Simulation summary

[r²SCAN] AlPt4Ti3 (space group Pmma): N_3d(E_F) of Ti in states/(eV·Ti atom) = 1.05, N_5d(E_F) of Pt in states/(eV·Pt atom) = 0.26, N_3p(E_F) of Al in states/(eV·Al atom) = 0.21
[r²SCAN] Al6Rh5Ru (space group Immm): N_4d(E_F) of Ru in states/(eV·Ru atom) = 0.22, N_4d(E_F) of Rh in states/(eV·Rh atom) = 0.19, N_3p(E_F) of Al in states/(eV·Al atom) = 0.070
[r²SCAN] Zn4PtPd3La2 (space group P-4m2): N_5d(E_F) of La in states/(eV·La atom) = 0.95, N_4f(E_F) of La in states/(eV·La atom) = 0.097, N_4d(E_F) of Pd in states/(eV·Pd atom) = 0.16, N_5d(E_F) of Pt in states/(eV·Pt atom) = 0.20, N_3d(E_F) of Zn in states/(eV·Zn atom) = 0.008
[r²SCAN] CoFe3P2 (space group Pmc2_1): N_3d(E_F) of Fe in states/(eV·Fe atom) = 0.22, N_3d(E_F) of Co in states/(eV·Co atom) = 0.29, N_3p(E_F) of P in states/(eV·P atom) = 0.037
[r²SCAN] AuTi2Si2 (space group P4/mbm): N_3d(E_F) of Ti in states/(eV·Ti atom) = 1.06, N_5d(E_F) of Au in states/(eV·Au atom) = 0.083, N_3p(E_F) of Si in states/(eV·Si atom) = 0.073
[r²SCAN] Rh5RuTa6 (space group Immm): N_5d(E_F) of Ta in states/(eV·Ta atom) = 0.92, N_4d(E_F) of Ru in states/(eV·Ru atom) = 0.47, N_4d(E_F) of Rh in states/(eV·Rh atom) = 0.42
[r²SCAN] TiSc4N5 (space group I4/mmm): N_3d(E_F) of Sc in states/(eV·Sc atom) = 0.14, N_3d(E_F) of Ti in states/(eV·Ti atom) = 0.71, N_2p(E_F) of N in states/(eV·N atom) = 0.053
[r²SCAN] GaMoNb14 (space group P4/mmm): N_4d(E_F) of Nb in states/(eV·Nb atom) = 1.06, N_4d(E_F) of Mo in states/(eV·Mo atom) = 0.75, N_4s(E_F) of Ga in states/(eV·Ga atom) = 0.11, N_4p(E_F) of Ga in states/(eV·Ga atom) = 0.31
[r²SCAN] GaRhZrMg (space group F-43m): N_4d(E_F) of Zr in states/(eV·Zr atom) = 1.06, N_4d(E_F) of Rh in states/(eV·Rh atom) = 0.58, N_4s(E_F) of Ga in states/(eV·Ga atom) = 0.042, N_4p(E_F) of Ga in states/(eV·Ga atom) = 0.23
[r²SCAN] ScMgAl (space group P63/mmc): N_3d(E_F) of Sc in states/(eV·Sc atom) = 1.33, N_3p(E_F) of Al in states/(eV·Al atom) = 0.54
[r²SCAN] Ti3Cu4Si6 (space group I4/mmm): N_3d(E_F) of Ti in states/(eV·Ti atom) = 0.71, N_3d(E_F) of Cu in states/(eV·Cu atom) = 0.061, N_3p(E_F) of Si in states/(eV·Si atom) = 0.13
[r²SCAN] W2BeB (space group Amm2): N_5d(E_F) of W in states/(eV·W atom) = 0.64, N_2p(E_F) of B in states/(eV·B atom) = 0.095
[r²SCAN] Mg2Ni6N (space group Fm-3m): N_3d(E_F) of Ni in states/(eV·Ni atom) = 0.65, N_2p(E_F) of N in states/(eV·N atom) = 0.45
[r²SCAN] CoFe3As8 (space group P2/m): N_3d(E_F) of Fe in states/(eV·Fe atom) = 0.22, N_3d(E_F) of Co in states/(eV·Co atom) = 0.13, N_4s(E_F) of As in states/(eV·As atom) = 0.009, N_4p(E_F) of As in states/(eV·As atom) = 0.072
[r²SCAN] Ga2FeZr8 (space group C2/m): N_4d(E_F) of Zr in states/(eV·Zr atom) = 0.86, N_3d(E_F) of Fe in states/(eV·Fe atom) = 0.48, N_4s(E_F) of Ga in states/(eV·Ga atom) = 0.012, N_4p(E_F) of Ga in states/(eV·Ga atom) = 0.26
[r²SCAN] Ga2Cu4Y2La (space group C2/m): N_5d(E_F) of La in states/(eV·La atom) = 1.46, N_4f(E_F) of La in states/(eV·La atom) = 0.10, N_4d(E_F) of Y in states/(eV·Y atom) = 1.13, N_3d(E_F) of Cu in states/(eV·Cu atom) = 0.13, N_4s(E_F) of Ga in states/(eV·Ga atom) = 0.027, N_4p(E_F) of Ga in states/(eV·Ga atom) = 0.68
[r²SCAN] GeV2S4 (space group C2/m): N_4s(E_F) of Ge in states/(eV·Ge atom) = 0.047, N_4p(E_F) of Ge in states/(eV·Ge atom) = 0.026, N_3d(E_F) of V in states/(eV·V atom) = 0.32, N_3p(E_F) of S in states/(eV·S atom) = 0.057
[r²SCAN] Au2Cu2Mn (space group C2/m): N_3d(E_F) of Mn in states/(eV·Mn atom) = 0.32, N_3d(E_F) of Cu in states/(eV·Cu atom) = 0.080, N_5d(E_F) of Au in states/(eV·Au atom) = 0.064
[r²SCAN] Ga4CuNiMg2 (space group Amm2): N_3d(E_F) of Ni in states/(eV·Ni atom) = 0.33, N_3d(E_F) of Cu in states/(eV·Cu atom) = 0.062, N_4s(E_F) of Ga in states/(eV·Ga atom) = 0.050, N_4p(E_F) of Ga in states/(eV·Ga atom) = 0.26
[r²SCAN] Zr10MoBi5 (space group I422): N_4d(E_F) of Zr in states/(eV·Zr atom) = 1.03, N_4d(E_F) of Mo in states/(eV·Mo atom) = 0.98, N_6s(E_F) of Bi in states/(eV·Bi atom) = 0.013, N_6p(E_F) of Bi in states/(eV·Bi atom) = 0.11
[r²SCAN] GaMgSi (space group Pnma): N_4s(E_F) of Ga in states/(eV·Ga atom) = 0.14, N_4p(E_F) of Ga in states/(eV·Ga atom) = 0.21, N_3p(E_F) of Si in states/(eV·Si atom) = 0.21
[r²SCAN] GaAgMg (space group P-6m2): N_4d(E_F) of Ag in states/(eV·Ag atom) = 0.052, N_4s(E_F) of Ga in states/(eV·Ga atom) = 0.067, N_4p(E_F) of Ga in states/(eV·Ga atom) = 0.50
[r²SCAN] Sr3InGaSn2 (space group Imm2): N_5p(E_F) of Sn in states/(eV·Sn atom) = 0.17
[r²SCAN] Ga3Ag2Y2 (space group Cmcm): N_4d(E_F) of Y in states/(eV·Y atom) = 0.92, N_4d(E_F) of Ag in states/(eV·Ag atom) = 0.13, N_4s(E_F) of Ga in states/(eV·Ga atom) = 0.026, N_4p(E_F) of Ga in states/(eV·Ga atom) = 0.64